Computed values

compound & space group & case & theory & remark & result \\
\hline
Bi2WO6 & Cmc21 & electrons & r²SCAN with spin–orbit coupling & - & S at carrier concentration 1e+18 cm⁻³ and T = 300 K -536 μV/K; S at carrier concentration 1e+19 cm⁻³ and T = 300 K -338 μV/K; S at carrier concentration 1e+20 cm⁻³ and T = 300 K -144 μV/K; S at carrier concentration 1e+21 cm⁻³ and T = 300 K -31 μV/K \\
InAl3Te4 & P63mc & holes & r²SCAN with spin–orbit coupling & The undoped crystal's own electrons and holes change the coefficient by 10 μV/K or more up to 10¹⁸ per cm³ at 900 K, and the second set's often at heavier doping and lower temperature too. Those values hang on the gap, and on giving electrons and holes the same relaxation time. r2SCAN usually makes a gap too narrow. HSE06 gives these bands a gap of 1.27 eV & S at carrier concentration 1e+18 cm⁻³ and T = 300 K 429 μV/K; S at carrier concentration 1e+19 cm⁻³ and T = 300 K 233 μV/K \\
monoclinic AgCuGa2Te2Se2 & C2 & electrons in the conduction band & r²SCAN with spin–orbit coupling & The undoped crystal's own electrons and holes change the coefficient by 10 μV/K or more up to 10¹⁸ per cm³ at 900 K, and the second set's often at heavier doping and lower temperature too. Those values hang on the gap, and on giving electrons and holes the same relaxation time. r2SCAN usually makes a gap too narrow. HSE06 gives these bands a gap of 1.07 eV & S at carrier concentration 1e+18 cm⁻³ and T = 300 K -182 μV/K; S at carrier concentration 1e+19 cm⁻³ and T = 300 K -61 μV/K; S at carrier concentration 1e+20 cm⁻³ and T = 300 K -38 μV/K \\
cubic MgS2 (magnesium sulfide) & Pa-3 & electrons in the conduction band & HSE06 with spin–orbit coupling & - & S at carrier concentration 1e+18 cm⁻³ and T = 300 K -641 μV/K; S at carrier concentration 1e+19 cm⁻³ and T = 300 K -443 μV/K; S at carrier concentration 1e+20 cm⁻³ and T = 300 K -250 μV/K; S at carrier concentration 1e+21 cm⁻³ and T = 300 K -97 μV/K \\
monoclinic Bi2Te2O7 & C2/m & electrons in the conduction band & HSE06 with spin–orbit coupling & - & S at carrier concentration 1e+18 cm⁻³ and T = 300 K -545 μV/K; S at carrier concentration 1e+19 cm⁻³ and T = 300 K -352 μV/K; S at carrier concentration 1e+20 cm⁻³ and T = 300 K -194 μV/K; S at carrier concentration 1e+21 cm⁻³ and T = 300 K -91 μV/K \\
tetragonal ZnCN2 & I-42d & electrons in the conduction band & r²SCAN with spin–orbit coupling & - & S at carrier concentration 1e+18 cm⁻³ and T = 300 K -460 μV/K; S at carrier concentration 1e+19 cm⁻³ and T = 300 K -266 μV/K; S at carrier concentration 1e+20 cm⁻³ and T = 300 K -101 μV/K; S at carrier concentration 1e+21 cm⁻³ and T = 300 K -27 μV/K \\
hexagonal CaCuSb (calcium copper antimonide) & P63/mmc & electrons in the conduction band & HSE06 with spin–orbit coupling & - & S at carrier concentration 1e+18 cm⁻³ and T = 300 K -72 μV/K; S at carrier concentration 1e+19 cm⁻³ and T = 300 K -371 μV/K; S at carrier concentration 1e+20 cm⁻³ and T = 300 K -224 μV/K; S at carrier concentration 1e+21 cm⁻³ and T = 300 K -81 μV/K \\
monoclinic CsLi2(OH)3 & P21/m & p-type carriers & r²SCAN with spin–orbit coupling & The holes are so heavy that they may hop rather than move in bands, which the calculation assumes & S at carrier concentration 1e+18 cm⁻³ and T = 300 K 772 μV/K; S at carrier concentration 1e+19 cm⁻³ and T = 300 K 574 μV/K; S at carrier concentration 1e+20 cm⁻³ and T = 300 K 379 μV/K; S at carrier concentration 1e+21 cm⁻³ and T = 300 K 199 μV/K \\
monoclinic YCuSnS3 (yttrium copper tin sulfide) & P21/m & electrons in the conduction band & r²SCAN with spin–orbit coupling & - & S at carrier concentration 1e+18 cm⁻³ and T = 300 K -526 μV/K; S at carrier concentration 1e+19 cm⁻³ and T = 300 K -331 μV/K; S at carrier concentration 1e+20 cm⁻³ and T = 300 K -160 μV/K; S at carrier concentration 1e+21 cm⁻³ and T = 300 K -45 μV/K \\
orthorhombic Ba2ZnF6 (barium zinc fluoride) & Cmce & p-type carriers & HSE06 with spin–orbit coupling & The holes are so heavy that they may hop rather than move in bands, which the calculation assumes & S at carrier concentration 1e+18 cm⁻³ and T = 300 K 768 μV/K; S at carrier concentration 1e+19 cm⁻³ and T = 300 K 570 μV/K; S at carrier concentration 1e+20 cm⁻³ and T = 300 K 374 μV/K; S at carrier concentration 1e+21 cm⁻³ and T = 300 K 189 μV/K \\
orthorhombic KCuO2 (potassium copper oxide) & Cmcm & electrons in the conduction band & r²SCAN with spin–orbit coupling & The undoped crystal's own electrons and holes change the coefficient by 10 μV/K or more up to 10¹⁸ per cm³ at 900 K, and the second set's often at heavier doping and lower temperature too. Those values hang on the gap, and on giving electrons and holes the same relaxation time. r2SCAN usually makes a gap too narrow. HSE06 gives these bands a gap of 2.97 eV & S at carrier concentration 1e+18 cm⁻³ and T = 300 K -665 μV/K; S at carrier concentration 1e+19 cm⁻³ and T = 300 K -467 μV/K; S at carrier concentration 1e+20 cm⁻³ and T = 300 K -274 μV/K; S at carrier concentration 1e+21 cm⁻³ and T = 300 K -121 μV/K \\
orthorhombic Ge4TeSe3 & Pmn21 & electrons in the conduction band & HSE06 with spin–orbit coupling & - & S at carrier concentration 1e+18 cm⁻³ and T = 300 K -463 μV/K; S at carrier concentration 1e+19 cm⁻³ and T = 300 K -270 μV/K; S at carrier concentration 1e+20 cm⁻³ and T = 300 K -110 μV/K; S at carrier concentration 1e+21 cm⁻³ and T = 300 K -47 μV/K \\
pseudocubic Si3P4 & P-43m & p-type carriers & HSE06 with spin–orbit coupling & - & S at carrier concentration 1e+18 cm⁻³ and T = 300 K 630 μV/K; S at carrier concentration 1e+19 cm⁻³ and T = 300 K 433 μV/K; S at carrier concentration 1e+20 cm⁻³ and T = 300 K 248 μV/K; S at carrier concentration 1e+21 cm⁻³ and T = 300 K 85 μV/K \\
monoclinic Bi2(SeO3)2(SeO4) & C2/c & electrons in the conduction band & HSE06 with spin–orbit coupling & - & S at carrier concentration 1e+18 cm⁻³ and T = 300 K -653 μV/K; S at carrier concentration 1e+19 cm⁻³ and T = 300 K -455 μV/K; S at carrier concentration 1e+20 cm⁻³ and T = 300 K -260 μV/K; S at carrier concentration 1e+21 cm⁻³ and T = 300 K -80 μV/K \\
orthorhombic HgZnS2 (mercury zinc sulfide) & Pmn21 & p-type carriers & HSE06 with spin–orbit coupling & - & S at carrier concentration 1e+18 cm⁻³ and T = 300 K 535 μV/K; S at carrier concentration 1e+19 cm⁻³ and T = 300 K 337 μV/K; S at carrier concentration 1e+20 cm⁻³ and T = 300 K 144 μV/K; S at carrier concentration 1e+21 cm⁻³ and T = 300 K 46 μV/K \\
rhombohedral SmOF & R-3m & p-type carriers & r²SCAN with spin–orbit coupling & - & S at carrier concentration 1e+18 cm⁻³ and T = 300 K 715 μV/K; S at carrier concentration 1e+19 cm⁻³ and T = 300 K 517 μV/K; S at carrier concentration 1e+20 cm⁻³ and T = 300 K 319 μV/K; S at carrier concentration 1e+21 cm⁻³ and T = 300 K 124 μV/K \\
In8As7P & F-43m & holes & r²SCAN with spin–orbit coupling & The undoped crystal's own electrons and holes change the coefficient by 10 μV/K or more up to 10¹⁸ per cm³ at 300 K, up to 10¹⁹ at 600 K and up to 10¹⁹ at 900 K, and the second set's often at heavier doping and lower temperature too. Those values, of which some even have their sign reversed, hang on the gap, and on giving electrons and holes the same relaxation time. r2SCAN usually makes a gap too narrow. HSE06 gives these bands a gap of 0.47 eV & S at carrier concentration 1e+18 cm⁻³ and T = 300 K 407 μV/K; S at carrier concentration 1e+19 cm⁻³ and T = 300 K 255 μV/K; S at carrier concentration 1e+20 cm⁻³ and T = 300 K 104 μV/K; S at carrier concentration 1e+21 cm⁻³ and T = 300 K 42 μV/K \\
hexagonal CaZnGe (calcium zinc germanide) & P63/mmc & electrons in the conduction band & HSE06 with spin–orbit coupling & - & S at carrier concentration 1e+18 cm⁻³ and T = 300 K -33 μV/K; S at carrier concentration 1e+19 cm⁻³ and T = 300 K -39 μV/K; S at carrier concentration 1e+20 cm⁻³ and T = 300 K -74 μV/K; S at carrier concentration 1e+21 cm⁻³ and T = 300 K -73 μV/K \\
tetragonal Zr4O5N2 & I4cm & p-type carriers & r²SCAN with spin–orbit coupling & - & S at carrier concentration 1e+18 cm⁻³ and T = 300 K 668 μV/K; S at carrier concentration 1e+19 cm⁻³ and T = 300 K 470 μV/K; S at carrier concentration 1e+20 cm⁻³ and T = 300 K 275 μV/K; S at carrier concentration 1e+21 cm⁻³ and T = 300 K 100 μV/K \\
Ba3La4O9 & R3 & holes & r²SCAN with spin–orbit coupling & - & S at carrier concentration 1e+18 cm⁻³ and T = 300 K 677 μV/K; S at carrier concentration 1e+19 cm⁻³ and T = 300 K 479 μV/K; S at carrier concentration 1e+20 cm⁻³ and T = 300 K 287 μV/K; S at carrier concentration 1e+21 cm⁻³ and T = 300 K 119 μV/K \\
orthorhombic MgSiO3 & Pbcn & electrons in the conduction band & r²SCAN with spin–orbit coupling & - & S at carrier concentration 1e+18 cm⁻³ and T = 300 K -389 μV/K; S at carrier concentration 1e+19 cm⁻³ and T = 300 K -199 μV/K; S at carrier concentration 1e+20 cm⁻³ and T = 300 K -61 μV/K \\
wurtzite MgTe & P63mc & p-type carriers & r²SCAN with spin–orbit coupling & - & S at carrier concentration 1e+18 cm⁻³ and T = 300 K 557 μV/K; S at carrier concentration 1e+19 cm⁻³ and T = 300 K 360 μV/K; S at carrier concentration 1e+20 cm⁻³ and T = 300 K 174 μV/K; S at carrier concentration 1e+21 cm⁻³ and T = 300 K 50 μV/K \\
monoclinic CuH10C10P2O2I & C2 & electrons in the conduction band & HSE06 with spin–orbit coupling & - & S at carrier concentration 1e+18 cm⁻³ and T = 300 K -659 μV/K; S at carrier concentration 1e+19 cm⁻³ and T = 300 K -460 μV/K; S at carrier concentration 1e+20 cm⁻³ and T = 300 K -263 μV/K; S at carrier concentration 1e+21 cm⁻³ and T = 300 K -76 μV/K \\
luzonite-type InGa3N4 & - & p-type carriers & r²SCAN with spin–orbit coupling & - & S at carrier concentration 1e+18 cm⁻³ and T = 300 K 665 μV/K; S at carrier concentration 1e+19 cm⁻³ and T = 300 K 467 μV/K; S at carrier concentration 1e+20 cm⁻³ and T = 300 K 272 μV/K; S at carrier concentration 1e+21 cm⁻³ and T = 300 K 98 μV/K \\
CaTiWO6 & P-31c & electrons & HSE06 with spin–orbit coupling & The electrons are so heavy that they may hop rather than move in bands, which the calculation assumes & S at carrier concentration 1e+18 cm⁻³ and T = 300 K -799 μV/K; S at carrier concentration 1e+19 cm⁻³ and T = 300 K -600 μV/K; S at carrier concentration 1e+20 cm⁻³ and T = 300 K -403 μV/K; S at carrier concentration 1e+21 cm⁻³ and T = 300 K -213 μV/K \\
rhombohedral GaSiTe & R-3m & p-type carriers & HSE06 with spin–orbit coupling & - & S at carrier concentration 1e+18 cm⁻³ and T = 300 K 356 μV/K; S at carrier concentration 1e+19 cm⁻³ and T = 300 K 172 μV/K; S at carrier concentration 1e+20 cm⁻³ and T = 300 K 53 μV/K \\
tetragonal Y2MgGe2 (yttrium magnesium germanide) & P4/mbm & electrons in the conduction band & r²SCAN with spin–orbit coupling & The undoped crystal's own electrons and holes change the coefficient by 10 μV/K or more up to 10²¹ per cm³ at 300 K, up to 10²¹ at 600 K and up to 10²¹ at 900 K, and the second set's often at heavier doping and lower temperature too. Those values, of which some even have their sign reversed, hang on the overlap, and on giving electrons and holes the same relaxation time. r2SCAN can close a real gap. HSE06 gives these bands no gap & S at carrier concentration 1e+18 cm⁻³ and T = 300 K 2 μV/K; S at carrier concentration 1e+19 cm⁻³ and T = 300 K 2 μV/K; S at carrier concentration 1e+20 cm⁻³ and T = 300 K 2 μV/K; S at carrier concentration 1e+21 cm⁻³ and T = 300 K 3 μV/K \\
double perovskite Ba2InNbO6 & - & p-type carriers & r²SCAN with spin–orbit coupling & - & S at carrier concentration 1e+18 cm⁻³ and T = 300 K 748 μV/K; S at carrier concentration 1e+19 cm⁻³ and T = 300 K 550 μV/K; S at carrier concentration 1e+20 cm⁻³ and T = 300 K 354 μV/K; S at carrier concentration 1e+21 cm⁻³ and T = 300 K 166 μV/K \\
K2Si4O9 wadeite & - & electrons in the conduction band & r²SCAN with spin–orbit coupling & - & S at carrier concentration 1e+18 cm⁻³ and T = 300 K -397 μV/K; S at carrier concentration 1e+19 cm⁻³ and T = 300 K -206 μV/K; S at carrier concentration 1e+20 cm⁻³ and T = 300 K -62 μV/K \\
hexagonal BiTeCl & P63mc & electrons in the conduction band & r²SCAN with spin–orbit coupling & The undoped crystal's own electrons and holes change the coefficient by 10 μV/K or more up to 10¹⁸ per cm³ at 900 K, and the second set's often at heavier doping and lower temperature too. Those values hang on the gap, and on giving electrons and holes the same relaxation time. r2SCAN usually makes a gap too narrow. HSE06 gives these bands a gap of 0.78 eV & S at carrier concentration 1e+18 cm⁻³ and T = 300 K -334 μV/K; S at carrier concentration 1e+19 cm⁻³ and T = 300 K -152 μV/K; S at carrier concentration 1e+20 cm⁻³ and T = 300 K -51 μV/K \\
monoclinic Na5P3O10 & C2/c & electrons in the conduction band & HSE06 with spin–orbit coupling & - & S at carrier concentration 1e+18 cm⁻³ and T = 300 K -407 μV/K; S at carrier concentration 1e+19 cm⁻³ and T = 300 K -216 μV/K; S at carrier concentration 1e+20 cm⁻³ and T = 300 K -70 μV/K \\
black P & Cmce & holes & r²SCAN with spin–orbit coupling & The undoped crystal's own electrons and holes change the coefficient by 10 μV/K or more up to 10¹⁹ per cm³ at 300 K, up to 10¹⁹ at 600 K and up to 10²⁰ at 900 K, and the second set's often at heavier doping and lower temperature too. Those values, of which some even have their sign reversed, hang on the gap, and on giving electrons and holes the same relaxation time. r2SCAN can close a real gap. HSE06 gives these bands a gap of 0.41 eV & S at carrier concentration 1e+18 cm⁻³ and T = 300 K 34 μV/K; S at carrier concentration 1e+19 cm⁻³ and T = 300 K 101 μV/K; S at carrier concentration 1e+20 cm⁻³ and T = 300 K 41 μV/K \\